Computed values

Be2Ge2As3P (C2) by r2SCAN → bulk modulus B$_{0}$ 80 GPa
Ni$_{6}$InSn$_{5}$ (R32, no. 155) by PBEsol → bulk modulus B$_{0}$ 126 GPa
La$_{5}$Ge$_{3}$N (P4/ncc, no. 130) by PBEsol → bulk modulus B$_{0}$ 51 GPa
ThCr2Si2-type LaCo$_{2}$Si$_{2}$ (I4/mmm, no. 139) by r2SCAN → bulk modulus B$_{0}$ 109 GPa
Zr$_{2}$AgIn (P4/mmm, no. 123) by PET-MAD-S 1.6 (machine-learned potential) → bulk modulus B$_{0}$ 94 GPa
Y5Co2Si (I4/mcm) by r2SCAN → bulk modulus B$_{0}$ 63 GPa
Li$_{5}$Fe$_{5}$Cr$_{2}$O$_{12}$ (C2, no. 5) by r2SCAN+U → bulk modulus B$_{0}$ 152 GPa
Li4Be3(AsO4)3Cl (P-43n) by r2SCAN → bulk modulus B$_{0}$ 66 GPa
Ba2TmCu3O6 (P4/mmm) by r2SCAN → bulk modulus B$_{0}$ 107 GPa
EuB$_{2}$S$_{4}$ (P2$_{1}$/c, no. 14) by r2SCAN → bulk modulus B$_{0}$ 52 GPa
BaCaOSe (P6$_{3}$mc, no. 186) by PBEsol → bulk modulus B$_{0}$ 48 GPa
Sr$_{5}$Fe$_{4}$MoO$_{15}$ (C2/m, no. 12) by r2SCAN+U → bulk modulus B$_{0}$ 161 GPa
Rb$_{2}$CaI$_{3}$Cl (Immm, no. 71) by PBEsol → bulk modulus B$_{0}$ 15 GPa
Sr$_{3}$P$_{4}$O$_{13}$ (P-1, no. 2) by r2SCAN → bulk modulus B$_{0}$ 62 GPa
Ti2VCN2 (R3m) by r2SCAN → bulk modulus B$_{0}$ 295 GPa
YMnScAlO$_{6}$ (P31m, no. 157) by r2SCAN → bulk modulus B$_{0}$ 187 GPa
Pb$_{3}$Se$_{2}$Cl$_{2}$ (C2/m, no. 12) by r2SCAN+rVV10 → bulk modulus B$_{0}$ 20 GPa
HfTiB$_{4}$ (P6/mmm, no. 191) by r2SCAN → bulk modulus B$_{0}$ 257 GPa
Sr$_{2}$CdBiAs (Cmc2$_{1}$, no. 36) by r2SCAN+rVV10 → bulk modulus B$_{0}$ 39 GPa
TaVSe$_{3}$ (C2/m, no. 12) by r2SCAN+rVV10 → bulk modulus B$_{0}$ 48 GPa
Y3Co2Ga9 (Immm) by r2SCAN → bulk modulus B$_{0}$ 96 GPa
MgHg$_{2}$Cd$_{2}$Te$_{5}$ (Cm, no. 8) by r2SCAN → bulk modulus B$_{0}$ 39 GPa
CaSc$_{2}$O$_{4}$ (Pnma, no. 62) by r2SCAN → bulk modulus B$_{0}$ 158 GPa
Y$_{3}$IrAl$_{3}$GeSi (P-6, no. 174) by r2SCAN → bulk modulus B$_{0}$ 104 GPa
La3Fe2In3 (C2/m) by r2SCAN → bulk modulus B$_{0}$ 53 GPa
C$_{6}$H$_{10}$N$_{3}$O$_{6}$PZn (P-1, no. 2) by r2SCAN+rVV10 → bulk modulus B$_{0}$ 22 GPa
LuRu$_{2}$B$_{2}$ (I4/mmm, no. 139) by PBEsol → bulk modulus B$_{0}$ 63 GPa
Ca$_{8}$RhIn$_{2}$ (C2/m, no. 12) by r2SCAN → bulk modulus B$_{0}$ 29 GPa
NbSe$_{2}$ (P6$_{3}$/mmc, no. 194) by PBEsol → bulk modulus B$_{0}$ 44 GPa [measured: bulk modulus 41 GPa]
SrAl$_{2}$Y (Fm-3m, no. 225) by HSE06 → bulk modulus B$_{0}$ 45 GPa
erbium gallium garnet (Er$_{3}$Ga$_{5}$O$_{12}$) by r2SCAN → bulk modulus B$_{0}$ 183 GPa
MgCd$_{3}$(SeO$_{3}$)$_{4}$ (P-1, no. 2) by r2SCAN → bulk modulus B$_{0}$ 49 GPa